Computed values

## CaInO4B (#62)
r2SCAN results
cell volume V (Z = 4): 337.7 Å³

## TaLaBa2O6 (#12)
CHGNet 0.3.0 (machine-learned potential) results
unit-cell volume (20 atoms): 332.0 Å³

## Cs5BrCl4 (#87)
r2SCAN+rVV10 results
cell volume: 852.0 Å³
number of formula units Z: 2
volume per atom: 42.60 Å³

## cubic CdC2N2 (#215)
r2SCAN results
unit cell volume (Z = 2): 263.2 Å³
volume per atom: 26.32 Å³

## Ni2CaSi (#194)
PBEsol results
unit cell volume (8 atoms): 131.4 Å³

## HfLiSe2 (#164)
PBEsol results
cell volume V (Z = 1): 76.29 Å³
volume per atom: 19.07 Å³

## BiSbSe2Cl2 (Pm)
r2SCAN+D3(BJ) results
cell volume V (Z = 1): 176.3 Å³
volume per atom: 29.39 Å³

## Sn2CdCa3 (#164)
r2SCAN results
conventional cell volume (Z = 1): 167.5 Å³
volume per atom: 27.92 Å³

## AlGePo (#164)
r2SCAN+rVV10 results
cell volume (6 atoms): 187.3 Å³
volume per atom: 31.22 Å³

## HgNa2SiSe4 (#121)
MS2 results
unit cell volume (Z = 2): 446.3 Å³
volume per atom: 27.89 Å³

## Ca2Sr2Sb2Se (#139)
r2SCAN results
unit cell volume: 489.6 Å³
number of formula units Z: 2

## Ba2LaPaO6 (Fm-3m)
r2SCAN results
unit cell volume: 740.4 Å³
number of atoms in the cell: 40

## MnF3 (P4/mbm)
r2SCAN+U results
cell volume V (Z = 2): 111.7 Å³

## Ag4RuCuSc4 (#65)
PET-OMat-S (machine-learned potential) results
cell volume V: 364.3 Å³
number of atoms in the cell: 20
volume per atom: 18.22 Å³

## ZnSnSi2O6 (#15)
PBEsol results
volume of the unit cell (40 atoms): 536.0 Å³

## Pt2GeSi (#123)
PET-OMat-S (machine-learned potential) results
unit cell volume: 63.03 Å³
number of formula units Z: 1

## NbRuO4 (Cmmm)
r2SCAN results
unit-cell volume: 134.4 Å³
number of formula units Z: 2

## NbTl3O4 (#44)
r2SCAN results
volume of the conventional unit cell (16 atoms): 342.7 Å³

## KRbAg2ZrTe4 (P2)
SevenNet-l3i5 (machine-learned potential) results
conventional cell volume: 326.0 Å³
number of atoms in the cell: 9

## CrBaSe3 (#4)
r2SCAN results
unit cell volume: 561.8 Å³
number of formula units Z: 4

## TiHfLa2O7 (#74)
MACE-MPA-0 (machine-learned potential) results
unit cell volume (Z = 4): 603.0 Å³

## spinel Fe2CoO4 (#227)
r2SCAN results
unit-cell volume (Z = 8): 589.7 Å³

## PdAuLiO2 (#44)
PBE results
unit cell volume: 129.7 Å³
number of atoms in the cell: 10

## hexagonal WO3 (#191)
r2SCAN results
conventional cell volume: 179.2 Å³
number of formula units Z: 3